Simulation summary

| Formula | Symmetry | Case | Method | Result |
|---|---|---|---|---|
| Zr₂PdAuGa₄ | Amm2, no. 38 | - | PBEsol+DMFT | electronic heat capacity coefficient γ 9.360 mJ/(mol K²) |
| Sr3Zn3Ga8 | C2/m | - | r2SCAN | energy above hull 104 meV/atom; cohesive energy 2.68 eV/atom; states at Fermi level 0.34 per eV per atom; unenhanced Sommerfeld coefficient 11.2 mJ/(mol K²); density 5.84 g/cm³ |
| Mg₂Ir₃Ga₂ | R3̄m, no. 166 | - | r2SCAN | cohesive energy 4.78 eV/atom; states at Fermi level 0.42 per eV per atom; unenhanced Sommerfeld coefficient 6.86 mJ/(mol K²); density 11.47 g/cm³; formation energy with spin-orbit coupling -0.412 eV/atom |
| CuInSn2 | R3m | - | r2SCAN | energy above hull 131 meV/atom; cohesive energy 3.10 eV/atom; states at Fermi level 0.34 per eV per atom; unenhanced Sommerfeld coefficient 3.20 mJ/(mol K²); density 7.10 g/cm³; formation energy with spin-orbit coupling 0.103 eV/atom |
| Zr₂Ni₇ | C2/m, no. 12 | - | r2SCAN | energy above hull 0.0 meV/atom; cohesive energy 5.29 eV/atom; states at Fermi level 0.79 per eV per atom; unenhanced Sommerfeld coefficient 16.74 mJ/(mol K²); density 8.67 g/cm³ |
| Pd2CoCuIn8 | I4/mmm | - | PBEsol+DMFT | electronic heat capacity coefficient γ 17.71 mJ/(mol K²) |
| La₂Ni₃AgSi₄ | P4̄m2, no. 115 | - | r2SCAN | energy above hull 49 meV/atom; cohesive energy 5.01 eV/atom; states at Fermi level 0.46 per eV per atom; unenhanced Sommerfeld coefficient 10.7 mJ/(mol K²); density 6.62 g/cm³ |
| Hf₄Ru₇As₆ | Im3̄m, no. 229 | - | r2SCAN | energy above hull 0.0 meV/atom; cohesive energy 5.81 eV/atom; states at Fermi level 0.47 per eV per atom; unenhanced Sommerfeld coefficient 18.7 mJ/(mol K²); density 11.68 g/cm³; formation energy with spin-orbit coupling -0.710 eV/atom |
| NiCo₂GeSi₂ | P4mm, no. 99 | - | PBEsol+DMFT | electronic heat capacity coefficient γ 16.086 mJ/(mol K²) |
| V7Se12 | C2/m | - | r2SCAN+rVV10 | energy above hull 66 meV/atom; cohesive energy 4.40 eV/atom; states at Fermi level 0.30 per eV per atom; unenhanced Sommerfeld coefficient 13.3 mJ/(mol K²); density 5.79 g/cm³ |
| MgRh₂Sb | P4/mmm, no. 123 | - | r2SCAN | energy above hull 55 meV/atom; cohesive energy 4.34 eV/atom; states at Fermi level 0.30 per eV per atom; unenhanced Sommerfeld coefficient 2.88 mJ/(mol K²); density 9.27 g/cm³; formation energy with spin-orbit coupling -0.546 eV/atom |
| kosmochlor (NaCrSi₂O₆) | - | - | r2SCAN+U | isochoric heat capacity (50 K) 13 J/(mol K); isochoric heat capacity (100 K) 53 J/(mol K); isochoric heat capacity (200 K) 122 J/(mol K); isochoric heat capacity (298 K) 163 J/(mol K); isochoric heat capacity (600 K) 217 J/(mol K); isochoric heat capacity (1000 K) 237 J/(mol K) |
| Ir₄Zn₂SnGe | P4/mmm, no. 123 | - | r2SCAN | energy above hull 82 meV/atom; cohesive energy 5.02 eV/atom; states at Fermi level 0.31 per eV per atom; unenhanced Sommerfeld coefficient 5.92 mJ/(mol K²); density 15.6 g/cm³; formation energy with spin-orbit coupling -0.168 eV/atom |
| GdNi₂ | Fd3̄m, no. 227 | - | PBEsol+DMFT | electronic heat capacity coefficient γ 2.904 mJ/(mol K²) |
| La4IrAsS2 | P2/m | - | r2SCAN+rVV10 | energy above hull 64 meV/atom; cohesive energy 6.05 eV/atom; states at Fermi level 0.73 per eV per atom; unenhanced Sommerfeld coefficient 13.68 mJ/(mol K²); density 6.82 g/cm³; formation energy with spin-orbit coupling -1.820 eV/atom |
| Cu2HgGeSeS3 | Cm | - | r2SCAN, harmonic | ratio of the lowest phonon gap's upper edge to its lower (1 if there is no gap) by r2SCAN 1.06; zero-point energy by r2SCAN 33.0 meV per atom; vibrational entropy at 298 K by r2SCAN 284.0 J/(mol K) |
| ordered TiGe₀.₇₅Si₀.₂₅ | P2₁/m, no. 11 | - | r2SCAN | vibrational entropy (50 K) 2.4 J/(mol K); vibrational entropy (100 K) 12.0 J/(mol K); vibrational entropy (200 K) 34.0 J/(mol K); vibrational entropy (298 K) 51.0 J/(mol K); vibrational entropy (600 K) 83.8 J/(mol K); vibrational entropy (1000 K) 108.8 J/(mol K) |
| Ti₂Fe₂Ir₂ZnAl | P4̄m2, no. 115 | - | r2SCAN | energy above hull 79 meV/atom; cohesive energy 5.33 eV/atom; states at Fermi level 0.25 per eV per atom; unenhanced Sommerfeld coefficient 4.72 mJ/(mol K²); density 10.59 g/cm³; formation energy with spin-orbit coupling -0.576 eV/atom |
| HfPt2Au | P4/mmm | - | r2SCAN | energy above hull 64 meV/atom; cohesive energy 6.17 eV/atom; states at Fermi level 0.26 per eV per atom; unenhanced Sommerfeld coefficient 2.48 mJ/(mol K²); density 18.59 g/cm³; formation energy with spin-orbit coupling -0.862 eV/atom |
| Rb₂Pu₃IrO₁₂ | C2, no. 5 | - | r2SCAN | energy above hull 116 meV/atom; cohesive energy 5.16 eV/atom; states at Fermi level 0.16 per eV per atom; unenhanced Sommerfeld coefficient 6.8 mJ/(mol K²); density 6.82 g/cm³; formation energy with spin-orbit coupling -2.337 eV/atom |
| NbTi₂Te₆ | C2/m, no. 12 | - | PBEsol+DMFT | electronic heat capacity coefficient γ 14.625 mJ/(mol K²) |
| BaSrCaFeO₆ | F4̄3m, no. 216 | - | r2SCAN+U | energy above hull 98 meV/atom; states at Fermi level 0.39 per eV per atom; unenhanced Sommerfeld coefficient 9.1 mJ/(mol K²); density 5.11 g/cm³ |
| PtIrNi | P3m1, no. 156 | on the lattice of PtCoNi | PBEsol+DMFT | electronic heat capacity coefficient γ 11.592 mJ/(mol K²) |
| MnCrO₄ (manganese(II) chromate) | Cmcm, no. 63 | - | r2SCAN+U | isochoric heat capacity (50 K) 16.8 J/(mol K); isochoric heat capacity (100 K) 49.2 J/(mol K); isochoric heat capacity (200 K) 89.4 J/(mol K); isochoric heat capacity (298 K) 109.8 J/(mol K); isochoric heat capacity (600 K) 135.6 J/(mol K); isochoric heat capacity (1000 K) 144.0 J/(mol K) |